Simulation summary

InHf4C2P (P-6m2, no. 187) by r2SCAN => interband ε2 at 3 eV 13, interband ε2 at 5 eV 9.6
InNbTa2 (P4/mmm, no. 123) by r2SCAN => interband ε2 at 3 eV 19, interband ε2 at 5 eV 8.8
Ca2Au3Ge2 (C2/m) by r2SCAN => interband ε2 at 3 eV 12, interband ε2 at 5 eV 6.2
IrCoLa2N (P4/mmm, no. 123) by r2SCAN => interband ε2 at 0.5 eV 32, interband ε2 at 0.75 eV 38, interband ε2 at 1 eV 36, interband ε2 at 1.25 eV 28, interband ε2 at 1.5 eV 21, interband ε2 at 2 eV 23
Zn3Ir2Ti4 (C2/m, no. 12) by r2SCAN => interband ε2 at 0.5 eV 52, interband ε2 at 0.75 eV 40, interband ε2 at 1 eV 32, interband ε2 at 1.25 eV 32, interband ε2 at 1.5 eV 29, interband ε2 at 2 eV 19
WIr2 (Cmcm) by r2SCAN => interband ε2 at 0.5 eV 44, interband ε2 at 0.75 eV 27, interband ε2 at 1 eV 24, interband ε2 at 1.25 eV 26, interband ε2 at 1.5 eV 30, interband ε2 at 2 eV 31
Al2Pd3Zr3 (P63/mcm, no. 193) by r2SCAN => interband ε2 at 0.5 eV 53, interband ε2 at 0.75 eV 42, interband ε2 at 1 eV 40, interband ε2 at 1.25 eV 27, interband ε2 at 1.5 eV 22, interband ε2 at 2 eV 27
Ga3PdHf4 (Pmm2, no. 25) by r2SCAN => interband ε2 at 3 eV 10, interband ε2 at 5 eV 10
FeMn2B2 (P4/mbm, no. 127) by r2SCAN => interband ε2 at 3 eV 13, interband ε2 at 5 eV 8.5
Ni2PdPtGe2 (P4mm) by r2SCAN => interband ε2 at 0.5 eV 50, interband ε2 at 0.75 eV 38, interband ε2 at 1 eV 34, interband ε2 at 1.25 eV 40, interband ε2 at 1.5 eV 30, interband ε2 at 2 eV 19
ZnCu3Ca3 (C2/m, no. 12) by r2SCAN => interband ε2 at 0.5 eV 106, interband ε2 at 0.75 eV 52, interband ε2 at 1 eV 30, interband ε2 at 1.25 eV 20, interband ε2 at 1.5 eV 16, interband ε2 at 2 eV 10
Au2TiZrGe4 (P4mm, no. 99) by r2SCAN => interband ε2 at 0.5 eV 56, interband ε2 at 0.75 eV 56, interband ε2 at 1 eV 53, interband ε2 at 1.25 eV 39, interband ε2 at 1.5 eV 38, interband ε2 at 2 eV 29
YScS (Pmmn) by r2SCAN => interband ε2 at 3 eV 6.1, interband ε2 at 5 eV 4.7
IrMgCaGe2 (I-4m2, no. 119) by r2SCAN => interband ε2 at 3 eV 12, interband ε2 at 5 eV 8.0
MgIn4GeSe8 (R3m) by r²SCAN+rVV10 => interband ε2 at 3 eV 5.3, interband ε2 at 5 eV 12
InPt2Ca3 (Immm, no. 71) by r2SCAN => interband ε2 at 0.5 eV 40, interband ε2 at 0.75 eV 32, interband ε2 at 1 eV 22, interband ε2 at 1.25 eV 14, interband ε2 at 1.5 eV 11, interband ε2 at 2 eV 9.2
Zn7AgLa2 (P-4m2, no. 115) by r2SCAN => interband ε2 at 3 eV 5.2, interband ε2 at 5 eV 7.3
RuNi2Sc4 (R-3m, no. 166) by r2SCAN => interband ε2 at 0.5 eV 38, interband ε2 at 0.75 eV 46, interband ε2 at 1 eV 39, interband ε2 at 1.25 eV 29, interband ε2 at 1.5 eV 21, interband ε2 at 2 eV 9.3
ZnSc2Se (Cmcm, no. 63) by r2SCAN => interband ε2 at 0.5 eV 53, interband ε2 at 0.75 eV 48, interband ε2 at 1 eV 28, interband ε2 at 1.25 eV 19, interband ε2 at 1.5 eV 15, interband ε2 at 2 eV 8.2
YCa2Te3 (Immm, no. 71) by r²SCAN+rVV10 => interband ε2 at 0.5 eV 0.74, interband ε2 at 0.75 eV 0.34, interband ε2 at 1 eV 3.0, interband ε2 at 1.25 eV 1.2, interband ε2 at 1.5 eV 0.77, interband ε2 at 2 eV 0.69
Mg3HfZr12 (P4/mmm) by r2SCAN => interband ε2 at 3 eV 16, interband ε2 at 5 eV 6.1
InScLa (P4/nmm, no. 129) by r2SCAN => interband ε2 at 3 eV 9.2, interband ε2 at 5 eV 5.4
PtPd3Sr2Ge4 (P-4m2, no. 115) by r2SCAN => interband ε2 at 3 eV 4.6, interband ε2 at 5 eV 6.8
ZrY (Cmcm, no. 63) by r2SCAN => interband ε2 at 3 eV 14, interband ε2 at 5 eV 3.9